First-principles data

| Formula | Space group | Method | Remark | Alloy formation enthalpy from the P1 parent compounds SbPS and BiPS [meV per atom] |
|---|---|---|---|---|
| BiP₄S₄Sb₃ | P1 | HSE06+D3(BJ) | doubtful: it includes the strain energy of another functional's geometry | 3.934 |